Calculated properties

| Crystal | Symmetry | Theory | Magnetic moment [μB/formula unit] |
|---|---|---|---|
| Sn2Zr2Na3N5 | P3m1 | DFT-r2SCAN | 0.00 |